Q: What does r2SCAN+rVV10 give for the rubidium manganese antimonide Rb7Mn12Sb12 in C2/m?
A: The energy above hull is 2 meV/atom, the cohesive energy is 3.04 eV/atom, the states at Fermi level is 0.06 per eV per atom, the unenhanced Sommerfeld coefficient is 4.3 mJ/(mol K²), the density is 4.82 g/cm³ and the formation energy with spin-orbit coupling is -0.429 eV/atom.

Task: estimate the r2SCAN+rVV10 result for the cesium gold sulfide CsAuS3 in C2/c.
Answer: vibrational entropy (50 K) 47.5 J/(mol K), vibrational entropy (100 K) 95.0 J/(mol K), vibrational entropy (200 K) 160.5 J/(mol K), vibrational entropy (298 K) 204.5 J/(mol K), vibrational entropy (600 K) 287.5 J/(mol K) and vibrational entropy (1000 K) 350.5 J/(mol K)

Q: What does r²SCAN give for MnGa2Al6 in P-62m?
A: The energy above hull is 88 meV/atom, the cohesive energy is 3.40 eV/atom, the states at Fermi level is 0.31 per eV per atom, the unenhanced Sommerfeld coefficient is 6.57 mJ/(mol K²) and the density is 4.21 g/cm³.

Task: estimate the r2SCAN+rVV10 result for a-Zr-Ge-Te-O (cation ratio Zr:Ge:Te = 77:5:18) (remark: a learned potential made the glass).
Answer: vibrational entropy at 300 K 2.37 k_B per atom and zero-point energy 67.6 meV/atom

Q: What does r²SCAN give for half-Heusler ErNiSb in F-43m?
A: The vibrational entropy (50 K) is 10.5 J/(mol K), the vibrational entropy (100 K) is 37.8 J/(mol K), the vibrational entropy (200 K) is 81.0 J/(mol K), the vibrational entropy (298 K) is 108.9 J/(mol K), the vibrational entropy (600 K) is 160.2 J/(mol K) and the vibrational entropy (1000 K) is 198.0 J/(mol K).

Task: estimate the r²SCAN result for ScTiGa6 intermetallic in P4/mmm.
Answer: energy above hull 31 meV/atom, cohesive energy 3.64 eV/atom, states at Fermi level 0.32 per eV per atom, unenhanced Sommerfeld coefficient 6.00 mJ/(mol K²) and density 6.59 g/cm³

Q: What does r²SCAN give for Cu11Al9 intermetallic in C2/m?
A: The energy above hull is 6 meV/atom, the cohesive energy is 3.99 eV/atom, the states at Fermi level is 0.22 per eV per atom, the unenhanced Sommerfeld coefficient is 10.4 mJ/(mol K²) and the density is 5.78 g/cm³.

Q: What does r2SCAN+rVV10, harmonic give for the silver mercury gallium telluride AgHg2GaTe4 in I-42m?
A: The ratio of the lowest phonon gap's upper edge to its lower (1 if there is no gap) by r2SCAN is 1.15, the zero-point energy by r2SCAN is 18.6 meV per atom and the vibrational entropy at 298 K by r2SCAN is 395.2 J/(mol K).